Calculated properties

[HSE06 hybrid DFT] InSiTe3 (P-31m), fluorine at the tellurium position (F_Te) (remark: further charges may be stable): ε(+/0) − Ev = 0.94 eV, Ec − ε(+/0) = 0.02 eV
[r2SCAN with HSE06 band edges] K2Ag4S3 (C2/m), Ag vacancy, site 4i at 0.49 0 0.62: ε(0/-) − Ev = 0.03 eV, Ec − ε(0/-) = 0.85 eV
[HSE06 hybrid DFT] alpha-quartz SiO2 (P3221), As on Si's site next to a vacancy of O (remark: the host may rearrange around As_Si–v_O(+2); As_Si–v_O(+2) may not be converged; the host may rearrange around As_Si–v_O(+1)): ε(2+/+) − Ev = 0.48 eV, Ec − ε(2+/+) = 7.30 eV
[r2SCAN+rVV10 with HSE06 band edges] C14H14Cl2N4Zn (P2_1), vacant chlorine site (Va_Cl), position 2a, x/a = 0.08, y/b = 0.18, z/c = 0.37: ε(+/0) − Ev = 3.31 eV, Ec − ε(+/0) = 1.97 eV, ε(0/-) − Ev = 4.12 eV, Ec − ε(0/-) = 1.16 eV
[HSE06 hybrid DFT] Cu2O (Pn-3m), Mg on Cu's site next to interstitial H (remark: the host may rearrange around Mg_Cu–H_i(+1); the host may rearrange around Mg_Cu–H_i(0)): ε(+/0) − Ev = 0.23 eV, Ec − ε(+/0) = 1.80 eV
[HSE06 hybrid DFT] CuAl3P2Se2 (P-4m2), vacant phosphorus site (Va_P) (remark: further charges may be stable): ε(+/-) − Ev = 0.89 eV, Ec − ε(+/-) = 1.01 eV
[HSE06 hybrid DFT] 2H-tungsten(IV) sulfide, hydrogen at an interstitial site (H_i): ε(+/0) − Ev = 1.02 eV, Ec − ε(+/0) = 0.49 eV, ε(0/-) − Ev = 1.18 eV, Ec − ε(0/-) = 0.33 eV
[r2SCAN+rVV10 with HSE06 band edges] Cd2TeSe (P-4m2), lithium at the cadmium position (Li_Cd): ε(0/-) − Ev = 0.06 eV, Ec − ε(0/-) = 1.29 eV
[r2SCAN with HSE06 band edges] BaSi4O9 (P-6c2), As on Si's site, site 6k at 0.45 0.03 0.25: ε(+/-) − Ev = 3.37 eV, Ec − ε(+/-) = 2.82 eV
[r2SCAN+rVV10 with HSE06 band edges] Bi2WO4(TeO3)2 (C2/c), tellurium-on-tungsten antisite defect (Te_W): ε(+/0) − Ev = 0.40 eV, Ec − ε(+/0) = 3.50 eV, ε(0/2-) − Ev = 2.32 eV, Ec − ε(0/2-) = 1.59 eV
[r2SCAN with HSE06 band edges] ScVO2(SeO3)2 (P2_1/c), magnesium at the scandium position (Mg_Sc) (remark: further charges may be stable): ε(0/-) − Ev = 1.04 eV, Ec − ε(0/-) = 2.92 eV
[r2SCAN with HSE06 band edges] Li4SrP2 (R-3m), interstitial H: ε(+/-) − Ev = 0.87 eV, Ec − ε(+/-) = 0.78 eV
[HSE06 hybrid DFT] a-Zr16.67Si16.67O66.67 (at.%), copper at an interstitial site (Cu_i), avg. over sites (remark: this method failed its lab check; a learned potential made the glass): ε(+/-) − Ev = 4.71 eV, Ec − ε(+/-) = 0.85 eV
[HSE06 hybrid DFT] MgGa2SnAs4 (I-42m), silicon at the gallium position (Si_Ga): ε(+/0) − Ev = 1.17 eV, Ec − ε(+/0) = 0.00 eV
[HSE06 hybrid DFT] cubic scandium(III) oxide (Ia-3), zirconium at the scandium position neighboring zirconium at the scandium position (Zr_Sc–Zr_Sc): ε(2+/0) − Ev = 4.73 eV, Ec − ε(2+/0) = 0.96 eV, ε(0/-) − Ev = 5.51 eV, Ec − ε(0/-) = 0.19 eV, ε(-/2-) − Ev = 5.60 eV, Ec − ε(-/2-) = 0.10 eV
[DD-RSH-CAM] Ba3Al3As5 (R-3c), vacant arsenic site (Va_As), Wyck. 18e, frac. coords [0.63, 0, 0.25] (remark: further charges may be stable): ε(3+/+) − Ev = 0.21 eV, Ec − ε(3+/+) = 1.89 eV, ε(+/0) − Ev = 1.52 eV, Ec − ε(+/0) = 0.57 eV, ε(0/-) − Ev = 1.63 eV, Ec − ε(0/-) = 0.46 eV